## Cd₂Zn₂SSe₃ (space group Pm)
DFT-PBEsol results
cell volume: 194.1 Å³
number of formula units Z: 1

## MgNbCu4 (space group F-43m)
r2SCAN+SOC results
cell volume: 327.9 Å³
number of atoms in the cell: 24

## Sn₂Si₄C₃Ge₃ (space group Cm)
DFT-r2SCAN results
cell volume: 410.4 Å³
number of formula units Z: 2

## HfTi4N5 (space group Immm)
DFT-PBEsol results
cell volume: 195.4 Å³
number of formula units Z: 2

## Ti₃GaC₂ MAX phase
DFT-r2SCAN results
cell volume (12 atoms): 149.9 Å³

## KCaPuBr₆ (space group P3̄1c)
r2SCAN+rVV10 results
cell volume: 651.8 Å³
number of atoms in the cell: 18

## CdMg₄S₅ (space group R3m)
PET-OMAD-S (machine-learned potential) results
cell volume (hexagonal axes): 689.3 Å³
number of formula units Z: 3

## Rb₂KVF₆ (space group P2₁/c)
r2SCAN+U results
cell volume (20 atoms): 348.4 Å³

## AuVO4 (space group C2/c)
DFT-r2SCAN results
cell volume (Z = 4): 298.8 Å³

## Ba₂SnO₂Se₂ (space group P2₁/m)
SevenNet-0 (machine-learned potential) results
cell volume: 362.5 Å³
number of atoms in the cell: 14
volume per atom: 25.89 Å³

## NaCu₂ (space group Fd3̄m)
DFT-HSE06 results
cell volume (Z = 8): 386.5 Å³

## body-centered tetragonal zinc oxide
DFT-r2SCAN results
cell volume: 99.39 Å³
number of atoms in the cell: 8